[r2SCAN] LiFeAs [P4/nmm]: Li RMS displacement per axis at 298 K = 0.141 Å, Fe RMS displacement per axis at 298 K = 0.086 Å, As RMS displacement per axis at 298 K = 0.087 Å
[r2SCAN] BeNa6S4 [P6_3mc, #186]: Na RMS displacement per axis at 298 K = 0.134 Å, Be RMS displacement per axis at 298 K = 0.108 Å, S RMS displacement per axis at 298 K = 0.106 Å
[r2SCAN] NaTiO5As [P2_1/c, #14]: Na RMS displacement per axis at 298 K = 0.133 Å, Ti RMS displacement per axis at 298 K = 0.071 Å, As RMS displacement per axis at 298 K = 0.066 Å, O RMS displacement per axis at 298 K = 0.092 Å
[r2SCAN] SnKPS4 [P2_1/c, #14]: K RMS displacement per axis at 298 K = 0.216 Å, Sn RMS displacement per axis at 298 K = 0.151 Å, P RMS displacement per axis at 298 K = 0.136 Å, S RMS displacement per axis at 298 K = 0.165 Å